First-principles data

## wolframite-type nickel molybdate (#13), XPS Ni 2p signal, reference: NiAl, in space group 221
r²SCAN results
VBM-referenced binding energy (BE): 853.27 eV
core-level binding energy shift: 0.47 eV
core-level shift excluding final-state screening: -0.66 eV
BE shift due to core-hole screening: 1.13 eV

## Y5AgAl2 (#140)
r²SCAN results
imaginary dielectric function ε_2 (interband only) at 0.5 eV: 92
imaginary dielectric function ε_2 (interband only) at 0.75 eV: 48
imaginary dielectric function ε_2 (interband only) at 1 eV: 39
imaginary dielectric function ε_2 (interband only) at 1.25 eV: 33
imaginary dielectric function ε_2 (interband only) at 1.5 eV: 22
imaginary dielectric function ε_2 (interband only) at 2 eV: 9.2

## AgZnPO4 (silver zinc phosphate) (#82)
HSE results
unit-cell parameter a: 5.157 Å
lattice parameter c: 7.609 Å
crystal density: 4.401 g cm⁻³
average nearest-neighbor distance ⟨d_NN⟩: 1.723 Å
closest atom–atom distance: 1.540 Å

## Ag2CdGeSe2Te2 (#42), As_Te defect, 1/8 substitution
r²SCAN results
unit-cell parameter a: 8.409 Å
b-axis length: 8.771 Å
lattice parameter c: 12.48 Å
average of the 4 shortest interatomic distances from the doping site: 2.520 Å
volume change per atom: -1.776 %

## orthorhombic zinc silicon nitride
r²SCAN results
highest principal lattice thermal conductivity (LTC) at 300 K from an r2SCAN phonon BTE calculation: 60.24 W/mK

## BaMgPd2Cd2 (P-3m1)
HSE results
softest optical mode frequency at q = 0 (negative if unstable): 43.69 cm^-1

## YCuSi2 (#63), (111) facet
r²SCAN results
work function: 3.82 eV

## La5Cu4Al (#123)
PET-OMat-S (machine-learned potential) results
remark: without LO-TO splitting
highest optical phonon frequency at Γ: 203 cm^-1

## monoclinic hafnium dioxide, Zr_Hf-Li_i complex
HSE results
remark: some electrons of Zr_Hf–Li_i(-1) may be the host's own; some electrons of Li_i(-1) may be the host's own
binding energy (Zr_Hf (q = 0) + Li_i (q = -1) -> (Zr_Hf-Li_i) (q = -1), energy cost of separating the pair): 0.33 eV

## YAg8Ga4 (I4/mmm)
r²SCAN results
Ga 4p orbital occupancy per atom: 2.7
barycentre of the filled part of the Ga 4p band referenced to the Fermi energy: -3.65 eV

## C2H6AlCl3Se (#57)
r2SCAN+rVV10 results
principal EFG component V_zz at the Al site: 1.60 ×10²¹ V/m²
Al quadrupolar asymmetry parameter η_Q: 0.40
Al quadrupolar coupling constant C_Q (absolute value): 5.68 MHz
highest NQR transition frequency for Al: 1.66 MHz
principal EFG component V_zz at the C site: 3.61 ×10²¹ V/m²
C quadrupolar asymmetry parameter η_Q: 0.06

## Ir3Co2 (I4/mmm)
HSE results
remark: doubtful
volume: 13.6 Å³ per atom

## SrEu(OH)2I2 (#8)
r²SCAN results
energy above hull (E_hull): 1 meV/atom
cohesive energy per atom: 4.12 eV atom⁻¹
crystal density: 4.65 g cm⁻³
energy of formation including the spin-orbit interaction: -2.002 eV atom⁻¹

## ZrTi2C3 (I4/mmm), (110) surface, 6.7 Å film
DFT-LDA results
D(E) averaged from about 0.2 eV below to about 0.2 eV above E_F: 0.222 states/eV per atom

## NaHS (sodium bisulfide) (#160)
r2SCAN+D4 results
volume: 16.7 Å³ per atom

## GaSnGe2 (#122), Sn-119 Moessbauer spectrometry
r²SCAN results
isomeric shift of Sn referred to CaSnO3 or SnO2: 1.99 mm/s
quadrupole splitting (QS) at the Sn site: -0.06 mm/s
principal EFG component V_zz at the Sn site: 0.76 ×10²¹ V/m²
Sn quadrupolar asymmetry parameter η_Q: 0.00